Calculated properties

Formula & Space group & Functional & Result \\
\hline
Mo2Fe5Li3O10 & P-1 & r2SCAN+U & cell volume V 200.0 Å³; number of formula units Z 1 \\
C49 ZrSi2 & - & MACE-MPA-0 (machine-learned potential) & unit cell volume 200.5 Å³; number of atoms in the cell 12 \\
AlCu3 & Pmmm & DFT-r2SCAN & unit cell volume 48.56 Å³; number of formula units Z 1; volume per atom 12.14 Å³ \\
infinite-layer CuCaO2 & - & DFT-r2SCAN & unit cell volume (Z = 1) 46.48 Å³ \\
PbCdSe2 & I-42d & DFT-r2SCAN & conventional cell volume 544.5 Å³; number of formula units Z 4 \\
Zn2AgSc4Mg & R-3m & DFT-r2SCAN & cell volume V (hexagonal axes) 476.9 Å³; number of formula units Z 3; volume per atom 19.87 Å³ \\
BaCa5Sr3Mg3 & Cmm2 & DFT-PBEsol & unit cell volume (24 atoms) 953.0 Å³ \\
Ba2CuUO6 & I4/m & r2SCAN+U & volume of the unit cell (Z = 2) 297.6 Å³ \\